crystal & space group & method & states at the Fermi level [per eV per atom] \\
\hline
Ba5As2 & C2/c, monoclinic & r2SCAN+rVV10 & 0.50 \\